DFT results

crystal	space group	theory	result
NiRh3B3	R-3	DFT-r2SCAN	principal EFG component Vzz at the B site -0.59 ×10²¹ V/m²; asymmetry parameter of the electric field gradient at B 0.76; absolute value of the nuclear quadrupole coupling constant of boron 0.575 MHz; highest-frequency B NQR line 0.314 MHz
Ag2ZnSiSe4	Pmn21	mBEEF	heat of formation -0.40 eV per atom